At the PBE+U level, Rb2Fe2Si2O7 (space group P-31m) (remark: another spin order may be lower) shows a total spin moment per formula unit of 8.00 μB.

According to DFT (PBEsol), Heusler Co2TiSn (space group Fm-3m, no. 225) has a total spin moment per formula unit of 2.0 μB.